Computed values

| Compound | Space group | Case | Method | Result |
|---|---|---|---|---|
| Li₄GeSe₄ | Cmcm, orthorhombic | - | r²SCAN | E_hull 40 meV/atom; cohesive energy (E_coh) 3.32 eV/atom; mass density 3.50 g/cc |
| Na2ZnPH | P21/m | - | r²SCAN | main component Vzz of the EFG tensor at Zn 3.97 ×10²¹ V/m²; Zn quadrupolar asymmetry parameter ηQ 0.23; magnitude of e²qQ/h at the Zn site 11.7 MHz; frequency of the uppermost Zn NQR line 3.48 MHz; main component Vzz of the EFG tensor at P -1.94 ×10²¹ V/m²; P quadrupolar asymmetry parameter ηQ 0.31 |
| CaSrSi₄ | I-4m2, tetragonal | spin-orbit: if heavy | r2SCAN with the coupling to phonons | r2SCAN electronic specific heat coefficient γ, including any spin-orbit correction 5.24 mJ/(mol K²) |
| Sn₂Pt₉Mo | P4/mmm, tetragonal | - | r²SCAN | Fermi-level density of states g(EF) in the presence of SOC 0.48 per eV per atom |